First-principles data

Formula  Case  Method  Remark  Result
amorphous La2O3  interstitial Au, mean over sites  DFT-HSE06  this method failed its lab check; a learned potential made the glass  effective correlation energy U for charge state +2 -0.76 eV; effective correlation energy U for charge state +1 2.57 eV; effective correlation energy U for charge state 0 -1.75 eV
amorphous Si2N2O  Mn on Si's site, mean over sites  DFT-HSE06  this method failed its lab check in oxides; a learned potential made the glass  effective correlation energy U for charge state -1 1.73 eV
a-O$_{66.67}$Ti$_{33.33}$  interstitial Cl, mean of the individual site values  DFT-HSE06  this method failed its lab check; a learned potential made the glass  effective correlation energy U for charge state 0 -1.25 eV
In–Ga–Zn–O glass (14.3 at.% In, 14.3 at.% Ga, 14.3 at.% Zn and 57.1 at.% O)  point defect H_i, mean over sites  DFT-HSE06  this method failed its lab check; a learned potential made the glass; only 1 of 12 sites gave a value  effective correlation energy U for charge state 0 -0.79 eV
a-Hf$_{33.33}$O$_{66.67}$  electrons trapped by the film itself, mean of the individual site values  DFT-HSE06  this method failed its lab check; a learned potential made the glass  effective correlation energy U for charge state -1 -0.17 eV